{"formula": "RbNaZnF6", "sg": "P312", "xc": "hybrid DFT (HSE06)", "unit cell volume (Z = 1) [Å³]": 162.7}
{"formula": "MgCd2Hg2Se5", "sg": "I-4m2", "xc": "r2SCAN+SOC", "cell volume (20 atoms) [Å³]": 569.2, "volume per atom [Å³]": 28.46}